LaScCu2Sn2 [P-3m1] | r2SCAN | imaginary part of the interband dielectric function at 0.5 eV 28 | imaginary part of the interband dielectric function at 0.75 eV 23 | imaginary part of the interband dielectric function at 1 eV 23 | imaginary part of the interband dielectric function at 1.25 eV 17 | imaginary part of the interband dielectric function at 1.5 eV 16 | imaginary part of the interband dielectric function at 2 eV 16
tetragonal ordered W<sub>0.75</sub>Mo<sub>0.25</sub>Cr [P4/mmm, no. 123] | r2SCAN | imaginary part of the interband dielectric function at 0.5 eV 32 | imaginary part of the interband dielectric function at 0.75 eV 48 | imaginary part of the interband dielectric function at 1 eV 56 | imaginary part of the interband dielectric function at 1.25 eV 53 | imaginary part of the interband dielectric function at 1.5 eV 35 | imaginary part of the interband dielectric function at 2 eV 31
Ba3Pt2 [R-3m] | r2SCAN+rVV10 | imaginary part of the interband dielectric function at 0.5 eV 30 | imaginary part of the interband dielectric function at 0.75 eV 21 | imaginary part of the interband dielectric function at 1 eV 12 | imaginary part of the interband dielectric function at 1.25 eV 9.1 | imaginary part of the interband dielectric function at 1.5 eV 6.5 | imaginary part of the interband dielectric function at 2 eV 4.7
tetragonal Sr<sub>2</sub>Rh<sub>4</sub>InGa<sub>3</sub> [P-4m2, no. 115] | r2SCAN | imaginary part of the interband dielectric function at 0.5 eV 93 | imaginary part of the interband dielectric function at 0.75 eV 46 | imaginary part of the interband dielectric function at 1 eV 42 | imaginary part of the interband dielectric function at 1.25 eV 31 | imaginary part of the interband dielectric function at 1.5 eV 25 | imaginary part of the interband dielectric function at 2 eV 16
orthorhombic MgZn<sub>5</sub> [Cmmm, no. 65] | r2SCAN | imaginary part of the interband dielectric function at 3 eV 8.5 | imaginary part of the interband dielectric function at 5 eV 1.6
rhombohedral Ca<sub>4</sub>Ag<sub>2</sub>ZnGa [R-3m, no. 166] | r2SCAN | imaginary part of the interband dielectric function at 0.5 eV 124 | imaginary part of the interband dielectric function at 0.75 eV 26 | imaginary part of the interband dielectric function at 1 eV 9.3 | imaginary part of the interband dielectric function at 1.25 eV 5.4 | imaginary part of the interband dielectric function at 1.5 eV 4.1 | imaginary part of the interband dielectric function at 2 eV 3.6
tetragonal Sc<sub>2</sub>Ni<sub>2</sub>Sn [P4/mbm, no. 127] | r2SCAN | imaginary part of the interband dielectric function at 3 eV 14 | imaginary part of the interband dielectric function at 5 eV 7.4
MnTaTe4 [P-3m1] | r2SCAN+rVV10 | imaginary part of the interband dielectric function at 3 eV 7.8 | imaginary part of the interband dielectric function at 5 eV 8.6
CaMgAu2Al2 [P-3m1] | r2SCAN | imaginary part of the interband dielectric function at 0.5 eV 15 | imaginary part of the interband dielectric function at 0.75 eV 30 | imaginary part of the interband dielectric function at 1 eV 21 | imaginary part of the interband dielectric function at 1.25 eV 20 | imaginary part of the interband dielectric function at 1.5 eV 22 | imaginary part of the interband dielectric function at 2 eV 14
orthorhombic Mg<sub>3</sub>IrGa [Pmmn, no. 59] | r2SCAN | imaginary part of the interband dielectric function at 0.5 eV 41 | imaginary part of the interband dielectric function at 0.75 eV 22 | imaginary part of the interband dielectric function at 1 eV 12 | imaginary part of the interband dielectric function at 1.25 eV 13 | imaginary part of the interband dielectric function at 1.5 eV 18 | imaginary part of the interband dielectric function at 2 eV 18
orthorhombic TiCuGa [Imma, no. 74] | r2SCAN | imaginary part of the interband dielectric function at 0.5 eV 50 | imaginary part of the interband dielectric function at 0.75 eV 43 | imaginary part of the interband dielectric function at 1 eV 37 | imaginary part of the interband dielectric function at 1.25 eV 29 | imaginary part of the interband dielectric function at 1.5 eV 22 | imaginary part of the interband dielectric function at 2 eV 17
rhombohedral Ac<sub>2</sub>RhBr [R-3m, no. 166] | r2SCAN+rVV10 | imaginary part of the interband dielectric function at 3 eV 9.8 | imaginary part of the interband dielectric function at 5 eV 4.7
tetragonal Ca<sub>2</sub>Pt<sub>4</sub>SnSb<sub>3</sub> [P-4m2, no. 115] | r2SCAN | imaginary part of the interband dielectric function at 3 eV 8.7 | imaginary part of the interband dielectric function at 5 eV 7.1
Ni2PtBi6 [P-31m] | r2SCAN+rVV10 | imaginary part of the interband dielectric function at 0.5 eV 101 | imaginary part of the interband dielectric function at 0.75 eV 60 | imaginary part of the interband dielectric function at 1 eV 51 | imaginary part of the interband dielectric function at 1.25 eV 50 | imaginary part of the interband dielectric function at 1.5 eV 48 | imaginary part of the interband dielectric function at 2 eV 34
cubic MgPt [Pm-3m, no. 221] | r2SCAN | imaginary part of the interband dielectric function at 0.5 eV 32 | imaginary part of the interband dielectric function at 0.75 eV 19 | imaginary part of the interband dielectric function at 1 eV 16 | imaginary part of the interband dielectric function at 1.25 eV 17 | imaginary part of the interband dielectric function at 1.5 eV 17 | imaginary part of the interband dielectric function at 2 eV 14
rhombohedral Sc<sub>2</sub>MgAu<sub>4</sub>Sn [R-3m, no. 166] | r2SCAN | imaginary part of the interband dielectric function at 0.5 eV 77 | imaginary part of the interband dielectric function at 0.75 eV 56 | imaginary part of the interband dielectric function at 1 eV 44 | imaginary part of the interband dielectric function at 1.25 eV 31 | imaginary part of the interband dielectric function at 1.5 eV 26 | imaginary part of the interband dielectric function at 2 eV 17
NiRh5Al4 [P4/mmm] | r2SCAN | imaginary part of the interband dielectric function at 3 eV 12 | imaginary part of the interband dielectric function at 5 eV 4.9
CaAuGaAl [Amm2] | r2SCAN | imaginary part of the interband dielectric function at 0.5 eV 32 | imaginary part of the interband dielectric function at 0.75 eV 31 | imaginary part of the interband dielectric function at 1 eV 21 | imaginary part of the interband dielectric function at 1.25 eV 21 | imaginary part of the interband dielectric function at 1.5 eV 23 | imaginary part of the interband dielectric function at 2 eV 24
orthorhombic CaLaIrCu [Amm2, no. 38] | r2SCAN | imaginary part of the interband dielectric function at 3 eV 13 | imaginary part of the interband dielectric function at 5 eV 5.6
tetragonal YPd<sub>6</sub>Au<sub>2</sub> [P4<sub>2</sub>/mnm, no. 136] | r2SCAN | imaginary part of the interband dielectric function at 0.5 eV 62 | imaginary part of the interband dielectric function at 0.75 eV 37 | imaginary part of the interband dielectric function at 1 eV 31 | imaginary part of the interband dielectric function at 1.25 eV 24 | imaginary part of the interband dielectric function at 1.5 eV 21 | imaginary part of the interband dielectric function at 2 eV 17
L10 TiGa | r2SCAN | imaginary part of the interband dielectric function at 3 eV 14 | imaginary part of the interband dielectric function at 5 eV 14
BaIr2B2 [Fddd] | r2SCAN | imaginary part of the interband dielectric function at 3 eV 16 | imaginary part of the interband dielectric function at 5 eV 7.0
SrPd3Al2 [Cmcm] | r2SCAN | imaginary part of the interband dielectric function at 0.5 eV 71 | imaginary part of the interband dielectric function at 0.75 eV 47 | imaginary part of the interband dielectric function at 1 eV 37 | imaginary part of the interband dielectric function at 1.25 eV 37 | imaginary part of the interband dielectric function at 1.5 eV 29 | imaginary part of the interband dielectric function at 2 eV 12
tetragonal Fe<sub>2</sub>RhSi [P4mm, no. 99] | r2SCAN | imaginary part of the interband dielectric function at 3 eV 16 | imaginary part of the interband dielectric function at 5 eV 7.7
orthorhombic Ag<sub>5</sub>InGa<sub>2</sub> [Immm, no. 71] | r2SCAN | imaginary part of the interband dielectric function at 3 eV 6.8 | imaginary part of the interband dielectric function at 5 eV 3.5
orthorhombic Mg<sub>8</sub>AuGa<sub>2</sub> [Immm, no. 71] | r2SCAN | imaginary part of the interband dielectric function at 3 eV 12 | imaginary part of the interband dielectric function at 5 eV 1.9
tetragonal Sc<sub>3</sub>Zn<sub>5</sub> [I4/mmm, no. 139] | r2SCAN | imaginary part of the interband dielectric function at 0.5 eV 57 | imaginary part of the interband dielectric function at 0.75 eV 58 | imaginary part of the interband dielectric function at 1 eV 33 | imaginary part of the interband dielectric function at 1.25 eV 28 | imaginary part of the interband dielectric function at 1.5 eV 21 | imaginary part of the interband dielectric function at 2 eV 17
LaIrPdSi2 [I-4m2] | r2SCAN | imaginary part of the interband dielectric function at 0.5 eV 69 | imaginary part of the interband dielectric function at 0.75 eV 48 | imaginary part of the interband dielectric function at 1 eV 29 | imaginary part of the interband dielectric function at 1.25 eV 22 | imaginary part of the interband dielectric function at 1.5 eV 16 | imaginary part of the interband dielectric function at 2 eV 15
orthorhombic LaNi<sub>2</sub>Zn<sub>10</sub> [Fmmm, no. 69] | r2SCAN | imaginary part of the interband dielectric function at 3 eV 12 | imaginary part of the interband dielectric function at 5 eV 6.9
tetragonal La<sub>5</sub>Cu [P4/mmm, no. 123] | r2SCAN | imaginary part of the interband dielectric function at 0.5 eV 74 | imaginary part of the interband dielectric function at 0.75 eV 53 | imaginary part of the interband dielectric function at 1 eV 49 | imaginary part of the interband dielectric function at 1.25 eV 39 | imaginary part of the interband dielectric function at 1.5 eV 31 | imaginary part of the interband dielectric function at 2 eV 21
cubic NbV<sub>2</sub> [Fd-3m, no. 227] | r2SCAN | imaginary part of the interband dielectric function at 0.5 eV 67 | imaginary part of the interband dielectric function at 0.75 eV 57 | imaginary part of the interband dielectric function at 1 eV 44 | imaginary part of the interband dielectric function at 1.25 eV 41 | imaginary part of the interband dielectric function at 1.5 eV 40 | imaginary part of the interband dielectric function at 2 eV 40
tetragonal Ti<sub>2</sub>NiAl [P4/mmm, no. 123] | r2SCAN | imaginary part of the interband dielectric function at 0.5 eV 59 | imaginary part of the interband dielectric function at 0.75 eV 39 | imaginary part of the interband dielectric function at 1 eV 40 | imaginary part of the interband dielectric function at 1.25 eV 28 | imaginary part of the interband dielectric function at 1.5 eV 25 | imaginary part of the interband dielectric function at 2 eV 23